Computed values

Q: What does r²SCAN with HSE06 band edges give for an O_i center in Aurivillius-phase Bi2W2O9 (space group #60) (remark: further charges may be stable)?
A: The ZPL (h⁺ capture at q = -2) is 2.02 eV, the reorganisation energy λ for hole capture by a centre of charge -2 is 1.13 eV, the mean phonon energy of the q → q + 1 hole-capture transition with q = -2 is 47 meV, the lower bound on the HR factor for hole capture at charge -2 is 24.3, the classical activation energy for non-radiative capture of a hole by the defect with charge -2 is 0.17 eV and the Eem (radiative h⁺ capture, initial charge -2) is 0.88 eV.

Q: What does r²SCAN+rVV10 with HSE06 band edges give for a Cr_Sn center in tetragonal Ag2BeSnSe4 (space group #82)?
A: The ZPL (h⁺ capture at q = -1) is 1.05 eV, the reorganisation energy λ for hole capture by a centre of charge -1 is 0.22 eV, the mean phonon energy of the q → q + 1 hole-capture transition with q = -1 is 22 meV, the lower bound on the HR factor for hole capture at charge -1 is 9.8, the classical activation energy for non-radiative capture of a hole by the defect with charge -1 is 0.80 eV and the Eem (radiative h⁺ capture, initial charge -1) is 0.83 eV.